Task: estimate the r²SCAN result for Ba2Ir2In3Sn (Cm).
Answer: absorption cross section per particle volume (C_abs/V) for a small sphere immersed in water, 400 to 700 nm 21 μm²/μm³ and absorption cross section per particle volume (C_abs/V) for a small sphere immersed in water, 700 to 1350 nm 6.3 μm²/μm³

Q: What does r²SCAN give for Y3Zn2In9 (Immm)?
A: The absorption cross section per particle volume (C_abs/V) for a small sphere immersed in water, 400 to 700 nm is 11 μm²/μm³ and the absorption cross section per particle volume (C_abs/V) for a small sphere immersed in water, 700 to 1350 nm is 3.3 μm²/μm³.

Task: estimate the r²SCAN result for AuCu3-type YIn3 (Pm-3m).
Answer: absorption cross section per particle volume (C_abs/V) for a small sphere immersed in water, 400 to 700 nm 13 μm²/μm³ and absorption cross section per particle volume (C_abs/V) for a small sphere immersed in water, 700 to 1350 nm 3.5 μm²/μm³

Task: estimate the r²SCAN result for NbPd3Al2 (P4/mmm).
Answer: absorption cross section per particle volume (C_abs/V) for a small sphere immersed in water, 400 to 700 nm 23 μm²/μm³ and absorption cross section per particle volume (C_abs/V) for a small sphere immersed in water, 700 to 1350 nm 5.3 μm²/μm³

Task: estimate the r²SCAN result for Fe4NiGe2 (R-3m).
Answer: absorption cross section per particle volume (C_abs/V) for a small sphere immersed in water, 400 to 700 nm 17 μm²/μm³ and absorption cross section per particle volume (C_abs/V) for a small sphere immersed in water, 700 to 1350 nm 5.5 μm²/μm³

Q: What does r²SCAN give for HfNbCAs (P-6m2)?
A: The absorption cross section per particle volume (C_abs/V) for a small sphere immersed in water, 400 to 700 nm is 14 μm²/μm³ and the absorption cross section per particle volume (C_abs/V) for a small sphere immersed in water, 700 to 1350 nm is 4.1 μm²/μm³.

Q: What does r²SCAN give for NbV2Rh (P42/mmc)?
A: The absorption cross section per particle volume (C_abs/V) for a small sphere immersed in water, 400 to 700 nm is 10 μm²/μm³ and the absorption cross section per particle volume (C_abs/V) for a small sphere immersed in water, 700 to 1350 nm is 2.5 μm²/μm³.

Q: What does r²SCAN give for ZrAgAuIn (F-43m)?
A: The absorption cross section per particle volume (C_abs/V) for a small sphere immersed in water, 400 to 700 nm is 13 μm²/μm³ and the absorption cross section per particle volume (C_abs/V) for a small sphere immersed in water, 700 to 1350 nm is 5.8 μm²/μm³.